Computed values

compound & space group & case & functional & cubic forces at classical thermal displacements percent of harmonic & four phonon percent of heat carrying phonons scattering & tunnelling percent of conductivity \\
\hline
Co$_{2}$TeO$_{6}$ & P4$_{2}$/mnm & at 300 K & r2SCAN+U & 12 & 8 & 1 \\
CeCr(BO3)2 & R-3 & at 600 K & r2SCAN+U & 19 & 13 & 14 \\
calcium titanium oxide (Ca$_{2}$TiO$_{4}$) & Pnma & at 600 K & r²SCAN & 22 & 8 & 17 \\
double perovskite Ca$_{2}$GaNbO$_{6}$ & - & at 600 K & r²SCAN & 20 & 13 & 31 \\
NdMn2O5 & Pbam & at 300 K & r2SCAN+U & 14 & 3 & 3 \\
monoclinic La$_{2}$SiO$_{5}$ & - & at 300 K & r²SCAN & 14 & 6 & 21 \\
full-Heusler Co$_{2}$MnGe & - & at 600 K & r²SCAN & 20 & 22 & 2 \\
rubidium copper oxide (Rb$_{3}$CuO$_{2}$) & P2$_{1}$/c & at 300 K & r²SCAN & 27 & 19 & 38 \\